{"formula": "SnGeS₂", "sg": "No. 26", "xc": "rev-vdW-DF2", "unit cell volume (8 atoms) [Å³]": 181.3}